Within SG4, PPd2 (Fm-3m, No. 225) is found to have a volume of 15.0 Å³ per atom.